- zirconium molybdenum oxide ZrMo<sub>2</sub>O<sub>8</sub> (space group C2/m), oxygen vacancy defect (VO), 4i site at (0.16, 0, 0.28): r²SCAN+rVV10 with HSE06 band edges (remark: further charges may be stable) zero-phonon transition energy for hole capture by the q = +1 defect 2.98 eV, mean phonon energy E<sub>ph</sub> for capture of a hole by the +1 charge state 83 meV, emission maximum assuming radiative hole capture by a center of charge +1 1.78 eV
- magnesium mercury zinc selenide MgHgZn<sub>2</sub>Se<sub>4</sub> (space group I-42m), manganese atom occupying a magnesium lattice site (MnMg): r²SCAN+rVV10 with HSE06 band edges ZPL of the conduction-band-to-defect transition (initial charge state +1) 1.76 eV, lattice relaxation energy for electron capture by the +1 charge state 0.20 eV, mean phonon energy ħω for electron capture at q = +1 21 meV, free-to-bound emission peak (radiative electron capture, initial q = +1) 1.56 eV
- strontium calcium phosphide Sr<sub>2</sub>CaP<sub>2</sub> (space group Ibam), oxygen atom occupying a phosphorus lattice site (OP): r²SCAN+rVV10 with HSE06 band edges zero-phonon transition energy for hole capture by the q = 0 defect 1.08 eV, relaxation energy for hole capture in charge state 0 0.49 eV, mean phonon energy E<sub>ph</sub> for capture of a hole by the 0 charge state 25 meV, lower bound on the Huang–Rhys factor S for hole capture in charge state 0 19.5, classical energy barrier for hole capture by multiphonon emission at charge 0 0.17 eV, emission maximum assuming radiative hole capture by a center of charge 0 0.58 eV
- HoAsO<sub>4</sub> (space group I4<sub>1</sub>/amd), interstitial hydrogen (H<sub>i</sub>): r²SCAN with HSE06 band edges zero-phonon transition energy for hole capture by the q = -1 defect 3.91 eV, relaxation energy for hole capture in charge state -1 1.42 eV, mean phonon energy E<sub>ph</sub> for capture of a hole by the -1 charge state 56 meV, lower bound on the Huang–Rhys factor S for hole capture in charge state -1 25.5, classical energy barrier for hole capture by multiphonon emission at charge -1 1.09 eV, emission maximum assuming radiative hole capture by a center of charge -1 2.49 eV